We ran DFT (r2SCAN) on Na3ScNp2S6 (space group C2/m) and found that its absolute difference between majority- and minority-spin VBM energies is 2.11 eV and its opposite-spin conduction band edge above the CBM is 0.34 eV.
We ran DFT (r2SCAN) on the vanadium beryllium carbide VBe₂C₂ (space group P6₃/mmc) and found that its ΔEf is -0.31 eV/atom.
We ran r²SCAN+rVV10 on cubic ZrO₂(110) on top of B1 KI(100), fit 2 and found that its ideal work of separation (W_sep) is 0.363 J m⁻², its shortest nearest-neighbor distance across the interface is 3.13 Å and its potential step due to the interface dipole is 0.148 eV.
We ran r²SCAN + SOC on FeAuAl₂ intermetallic (space group P4/mmm) and found that its magnetocrystalline anisotropy K is 0.68 MJ/m³ and its magnetocrystalline anisotropy energy is 0.24 meV per magnetic atom.
When CuIn₂Se₂S₂ (space group C2) is calculated with r²SCAN+rVV10, the Vzz(Cu) is -4.65 ×10²¹ V/m², the quadrupole asymmetry parameter for copper is 0.25, the magnitude of e²qQ/h at the Cu site is 24.7 MHz, the frequency of the uppermost Cu NQR line is 12.5 MHz, the Vzz(Se) is -14.0 ×10²¹ V/m² and the quadrupole asymmetry parameter for selenium is 0.31.
We ran DFT (r2SCAN) on the potassium uranium molybdenum oxide K₂U₂MoO₁₀ (space group P2₁/c) and found that its number of electrons in occupied 3p states per K atom is 6.0, its mean energy of the filled potassium 3p states measured from the valence band edge is -11.81 eV, its number of electrons in occupied 6d states per U atom is 1.7, its mean energy of the filled uranium 6d states measured from the valence band edge is -3.48 eV, its number of electrons in occupied 5f states per U atom is 2.6 and its mean energy of the filled uranium 5f states measured from the valence band edge is -2.01 eV.
We ran vdW-DF3-opt1 on the molybdenum tungsten nitride MoWN₂ (space group P6̄m2) and found that its electronic density of states near the Fermi level (within about 0.2 eV) is 0.682 states/eV per atom and its average Fermi velocity is 4.686 10⁵ m/s.
We ran DFT (r2SCAN) on CePdPb (space group P-62m) and found that its resistivity–mean free path product along the worst axis is 56.9 ×10⁻¹⁶ Ω m² and its spin polarization of the current is -5 %.
When the magnesium zinc sulfide MgZnS₂ (space group Cm) is calculated with DFT (r2SCAN) (remark: signs depend on the cell's orientation), the ionic part of the EO coefficient r11 is -0.02 pm/V, the ionic part of the EO coefficient r23 is 0.14 pm/V, the ionic part of the EO coefficient r42 is -0.08 pm/V, the ionic part of the EO coefficient r21 is 0.09 pm/V, the ionic part of the EO coefficient r31 is -0.05 pm/V and the ionic part of the EO coefficient r53 is -0.05 pm/V.
We ran r²SCAN+rVV10 on RbHgAsCl6 (space group P312) and found that its in-plane (ab) hole effective mass is 29 mₑ and its c-axis hole effective mass is 6.2 mₑ.
We ran DFT (r2SCAN) on RuAl₂ intermetallic (space group I4/mmm) (at a temperature of 600 K) and found that its third-order force as a percentage of the second-order force for classical thermal displacements is 16, its four-phonon scattering as a percentage of all scattering of heat-carrying phonons is 9 and its off-diagonal contribution to lattice thermal conductivity in percent is 1.
We ran r²SCAN+rVV10 on melt-quenched amorphous Al–Zr–O (29.9 at.% Al, 8.4 at.% Zr and 61.7 at.% O) (remark: a learned potential made the glass) and found that its constant-volume specific heat (harmonic approximation, 500 K) is 0.824 J/(g K) and its constant-volume specific heat (harmonic approximation, 600 K) is 0.864 J/(g K).
We ran hybrid DFT (HSE06) on Cs₃AlGe₂O₇ (space group C2/c) and found that its computed band gap Eg is 5.30 eV.
We ran r²SCAN and HSE06 on AgCO₃ (space group C2/c) and found that its ε(0) is 10.8.
We ran r²SCAN+rVV10 on GaSe (space group R3m) and found that its computed monolayer band gap is 2.54 eV and its computed smallest direct gap of the isolated layer is 2.64 eV.
When SrZnFe(PO₄)₂ (space group P1̄) is calculated with Boltzmann equation in r²SCAN+U, the relative contribution of phonon coherences to the lattice thermal conductivity at 300 K (BTE, r2SCAN+U) is 16.71 % and the average phonon linewidth-to-frequency ratio at 300 K from the Boltzmann transport equation with r2SCAN+U is 2.92 %.
We ran hybrid DFT (HSE06) on C₈H₁₈Cl₂N₂O₂Zn (space group P1̄) and found that its computed band gap Eg is 6.52 eV.
We ran DFT-LDA on the sodium silver sulfide NaAgS (space group Cmme) (remark: doubtful) and found that its orientationally averaged effective hole mass (harmonic average) is 0.893 mₑ.
When TaCoCuAl intermetallic (space group P4mm) is calculated with DFT (r2SCAN), the electronic density of states near the Fermi level (within about 0.4 eV) is 0.595 states/eV per atom.
We ran r²SCAN+rVV10 on Y₈CP₃Te₄ (space group R3̄m) and found that its Vzz(C) is 0.11 ×10²¹ V/m², its quadrupole asymmetry parameter for carbon is 0.00, its Vzz(P) is -0.47 ×10²¹ V/m² and its quadrupole asymmetry parameter for phosphorus is 0.05.
When the scandium indium tungsten oxide ScInW₂O₈ (space group P3̄m1) is calculated with hybrid DFT (HSE06), the computed Eg (direct) is 4.965 eV.
When the magnesium indium germanide MgInGe (space group P6̄2m) is calculated with DFT (r2SCAN), the bulk elastic modulus is 55 GPa.
We ran DFT (r2SCAN) on Fe₂NiPt₃ intermetallic (space group Cmmm) and found that its bulk elastic modulus is 223 GPa.
We ran DFT (r2SCAN) on the rubidium gold oxide Rb₄Au₂O (space group I4/mmm) and found that its shear modulus μ is 6.1 GPa, its elastic modulus (E) is 15.9 GPa, its Poisson's ratio (μ) is 0.31, its mass per unit volume is 4.82 g/cc, its modulus of hydrostatic compression is 14.0 GPa and its universal anisotropy is 2.1.
We ran DFT (r2SCAN) on CaPd4Zn2Al (space group R-3m) and found that its unscreened free-carrier plasma energy ħω_p is 5.95 eV, its minimum principal-axis bare plasma energy ħω_p,min is 4.83 eV, its lowest bulk plasmon energy is 11.04 eV, its Q_LSP (−ε′/ε″) at 633 nm is 0.71, its αs (opaque sample) is 31 % and its visible light transmittance of a 10 nm film is 39 %.
We ran r²SCAN+rVV10 on NaAgCdSe2 (space group P3m1) and found that its conduction-band density-of-states effective mass is 0.11 mₑ, its effective conduction band density of states (300 K) is 9.2e+17 cm^-3, its CB1–CB2 separation is 1.72 eV, its valence-band hole effective mass is 0.83 mₑ, its density-of-states mass md* for holes is 2.0 mₑ and its effective density of states for holes at T = 300 K is 7e+19 cm^-3.
When the manganese tin fluoride Mn₂SnF₈ (space group C2/m) is calculated with r²SCAN+U, the number of electrons in occupied 2p states per F atom is 5.7 and the mean energy of the filled fluorine 2p states measured from the valence band edge is -4.17 eV.
We ran hybrid DFT (HSE06) on hexagonal promethium sesquioxide (remark: 4f levels left out) and found that its computed band gap Eg is 5.34 eV.
When a tetrapalladium sulfide(001) slab (space group P4̄2₁c) (outermost layer a half-occupied layer of S, subsurface 2 Pd) is calculated with DFT (r2SCAN), the workfunction is 5.03 eV.
When the silver aluminum selenide AgAl₅Se₈ (space group P4̄2m) is calculated with r²SCAN+rVV10, the energy above the convex hull is 14 meV/atom, the atomization energy per atom is 4.01 eV/atom and the mass per unit volume is 4.24 g/cc.
We ran DFT (r2SCAN) on the zirconium iron germanide Zr₃FeGe₂ (space group Pnma) and found that its N(EF) is 0.45 per eV per atom.
We ran DFT (r2SCAN) on BaLuIO₆ (space group P312) and found that its energy above the convex hull is 0.0 meV/atom, its atomization energy per atom is 4.81 eV/atom, its mass per unit volume is 5.97 g/cc and its formation energy with SOC is -2.061 eV/atom.